When V3O5F3 (space group Cc) is calculated with r2SCAN+U, the formation enthalpy is -2.58 eV/atom.